TiGeO4 [I-4m2] by r2SCAN => largest electro-optic tensor element rij 7.95 pm/V, max. electro-optic FOM (n³r) 85.5 pm/V, maximum electro-optic figure of merit n³r/ε (ε along the field) 4.97 pm/V